Simulation summary

Formula; Space group; Method; Spectral width of the hyperbolic region [eV]; Chroma in the L*a*b* color space; Color coordinate L*; a* (redness/greenness); Color coordinate b*; Minimum ħω_p over polarizations [eV]
BaSrBi₂; Pmma, No. 51; DFT (r2SCAN); 2.42; 5; 71; -4; 4; 0.78
Ag₄BrF₂; P4/mmm, No. 123; r2SCAN+rVV10; 0.11; 18; 40; 1; -18; 3.04
AcNiSn₃; Cmmm, No. 65; DFT (r2SCAN); 0.00; 4; 76; 3; 3; 2.00
Cs₂TiNiH₆; P4/mmm, No. 123; r2SCAN+rVV10; 0.33; 6; 56; -2; 6; 0.47
Sr2MgAl3; R-3m; DFT (r2SCAN); 0.00; 5; 82; 4; 3; 4.30
Lu₂CoBe₂B₆; Cmmm, No. 65; DFT (r2SCAN); 0.00; 4; 75; 3; 3; 4.29
C49 ZrSi₂; -; r2SCAN+rVV10; 0.00; 2; 78; -1; 1; 2.65
Ta₂BSe₂; R3̄m, No. 166; r2SCAN+rVV10; 0.17; 6; 63; -1; -6; 1.61